DFT results

Within r2SCAN, La3Ni4P4O2(1013) in I4/mmm, #139 (outermost layer Ni2P2O, subsurface La) is found to have a surface relaxation Δz of the outer O atoms (relative to the slab center, outward positive) of 0.00 Å. Pd2RhSi in Fmmm, #69 was studied in r2SCAN, where its reflectance at 450 nm equals 58 %, its reflectance at 550 nm equals 59 %, its reflectance at 633 nm equals 60 % and its reflectance at 650 nm equals 60 %. The Ga self-interstitial (Ga_i) in BaGa4O7 in Pmn2_1, #31 was studied in r2SCAN with HSE06 band edges (remark: further charges may be stable), where its number of unpaired electrons per defect of charge +3 equals 0.00, its number of unpaired electrons per defect of charge +2 equals 1 and its number of unpaired electrons per defect of charge +1 equals 0.00. Ba2MgBiAs in Cmc2_1, #36 was studied in r2SCAN+rVV10, where its principal EFG component Vzz at the Mg site equals -1.14 ×10²¹ V/m², its asymmetry parameter η of the Mg EFG tensor equals 0.42, its magnitude of the Mg quadrupole coupling constant equals 5.50 MHz, its highest nuclear quadrupole resonance frequency of magnesium equals 1.60 MHz, its principal EFG component Vzz at the Bi site equals -37.6 ×10²¹ V/m² and its asymmetry parameter η of the Bi EFG tensor equals 0.56. Within r2SCAN+rVV10, La4Si4I3 in C2/m, #12 is found to have a Fermi-level density of states g(EF) in the presence of SOC of 0.26 per eV per atom. Within r2SCAN+rVV10, CeAg3Te3 in R-3, #148 is found to have an E_f of -0.67 eV per atom. CaTiGe2O7 in C2, #5 was studied in r2SCAN (remark: has imaginary modes), where its most negative vibrational frequency of the lattice equals -24 cm⁻¹, its phonon cutoff frequency equals 916 cm⁻¹ and its highest long-wavelength LO phonon frequency ωLO equals 906 cm⁻¹. TiTeS in R-3m was studied in r2SCAN+rVV10, where its Fermi-level density of states g(EF) in the presence of SOC equals 0.30 per eV per atom. Within r2SCAN, Sc5AsS4 in Immm is found to have a minimum Sc–S interatomic distance of 2.61 Å and a minimum Sc–As interatomic distance of 2.63 Å. Within r2SCAN, BiCuSnS4 in Imma is found to have a density of states at the Fermi level of 0.032 per eV per atom. Sr2Mn3(HPO4)2(PO4)2 in P2_1/c, #14 was studied in r2SCAN+U, where its me* equals 0.53 m_0. C6H10N8O8Zn3 in P21/c was studied in r2SCAN+rVV10, where its electron effective mass mn* (density of states) equals 6.8 m_0, its effective density of states in the conduction band at 300 K equals 4.5e+20 per cm³, its energy of the next conduction band above the lowest one equals 0.00 eV, its mh* equals 2.6 m_0, its density-of-states mass md* for holes equals 6.9 m_0 and its effective density of states in the valence band at 300 K equals 4.6e+20 per cm³.